{"formula": "double half-Heusler Ti2Ni2InSb", "case": "calculated at 600 K", "xc": "r2SCAN meta-GGA", "lattice thermal conductivity (a) [W/(m K)]": 7.0, "lattice thermal conductivity (b) [W/(m K)]": 7.0, "lattice thermal conductivity (c) [W/(m K)]": 6.4}
{"formula": "SrInAs", "sg": "Pnma", "case": "at 300 K", "xc": "r2SCAN+rVV10", "remark": "metallic, and in good metals electrons carry most of the heat; the lattice part leaves out scattering by electrons, so may be too high", "lattice thermal conductivity [W/(m K)]": 1.7, "isotopically pure lattice thermal conductivity [W/(m K)]": 1.7, "lattice thermal conductivity in 100 nm grains [W/(m K)]": 1.3, "lattice thermal diffusivity [mm²/s]": 1.2, "isochoric heat capacity [MJ/(m³ K)]": 1.39, "heat capacity weighted anharmonic linewidth percent of frequency": 2.8}
{"formula": "Tb2OSeF2", "sg": "P6_3/m, #176", "case": "calculated at 300 K", "xc": "r2SCAN meta-GGA", "lattice thermal conductivity [W/(m K)]": 3.5, "isotopically pure lattice thermal conductivity [W/(m K)]": 3.5, "lattice thermal conductivity in 100 nm grains [W/(m K)]": 2.5, "lattice thermal diffusivity [mm²/s]": 1.5, "isochoric heat capacity [MJ/(m³ K)]": 2.26, "heat capacity weighted anharmonic linewidth percent of frequency": 1.9}
{"formula": "CsYZnSe3", "sg": "Cmcm, #63", "case": "calculated at 300 K", "xc": "r2SCAN+rVV10", "lattice thermal conductivity (a) [W/(m K)]": 2.7, "lattice thermal conductivity (b) [W/(m K)]": 0.82, "lattice thermal conductivity (c) [W/(m K)]": 1.5}
{"formula": "strontium orthostannate", "sg": "P4_2/ncm, #138", "case": "calculated at 300 K", "xc": "r2SCAN meta-GGA", "lattice thermal conductivity (a) [W/(m K)]": 2.7, "lattice thermal conductivity (b) [W/(m K)]": 2.7, "lattice thermal conductivity (c) [W/(m K)]": 1.7}
{"formula": "magnesium oxide", "sg": "P6_3mc, #186", "case": "calculated at 600 K", "xc": "r2SCAN meta-GGA", "lattice thermal conductivity (a) [W/(m K)]": 42, "lattice thermal conductivity (b) [W/(m K)]": 42, "lattice thermal conductivity (c) [W/(m K)]": 35}
{"formula": "LiNb3O8", "sg": "C2/c", "case": "at 300 K", "xc": "r2SCAN meta-GGA", "lattice thermal conductivity (a) [W/(m K)]": 2.5, "lattice thermal conductivity (b) [W/(m K)]": 2.1, "lattice thermal conductivity (c) [W/(m K)]": 3.1}
{"formula": "BiAlO3", "sg": "R-3, #148", "case": "calculated at 300 K", "xc": "r2SCAN+rVV10", "lattice thermal conductivity [W/(m K)]": 13, "isotopically pure lattice thermal conductivity [W/(m K)]": 13, "lattice thermal conductivity in 100 nm grains [W/(m K)]": 6.8, "lattice thermal diffusivity [mm²/s]": 6.3, "isochoric heat capacity [MJ/(m³ K)]": 2.14, "heat capacity weighted anharmonic linewidth percent of frequency": 1.2}
{"formula": "ScNbPd2Sn2", "sg": "Pmn2_1, #31", "case": "calculated at 300 K", "xc": "r2SCAN meta-GGA", "lattice thermal conductivity (a) [W/(m K)]": 11, "lattice thermal conductivity (b) [W/(m K)]": 9.2, "lattice thermal conductivity (c) [W/(m K)]": 11}
{"formula": "FeAs3O9", "sg": "Cc, #9", "case": "calculated at 300 K", "xc": "r2SCAN+U", "lattice thermal conductivity [W/(m K)]": 2.2, "isotopically pure lattice thermal conductivity [W/(m K)]": 2.2, "lattice thermal conductivity in 100 nm grains [W/(m K)]": 1.7, "lattice thermal diffusivity [mm²/s]": 1.0, "isochoric heat capacity [MJ/(m³ K)]": 2.16, "heat capacity weighted anharmonic linewidth percent of frequency": 2.8}
{"formula": "tetragonal barium yttrium tantalate", "case": "calculated at 300 K", "xc": "r2SCAN meta-GGA", "lattice thermal conductivity [W/(m K)]": 2.1, "isotopically pure lattice thermal conductivity [W/(m K)]": 2.1, "lattice thermal conductivity in 100 nm grains [W/(m K)]": 2.0, "lattice thermal diffusivity [mm²/s]": 0.90, "isochoric heat capacity [MJ/(m³ K)]": 2.29, "heat capacity weighted anharmonic linewidth percent of frequency": 4.6}
{"formula": "sodium lutetium sulfide", "sg": "R-3m, #166", "case": "calculated at 300 K", "xc": "r2SCAN meta-GGA", "lattice thermal conductivity (a) [W/(m K)]": 5.7, "lattice thermal conductivity (b) [W/(m K)]": 5.7, "lattice thermal conductivity (c) [W/(m K)]": 2.4}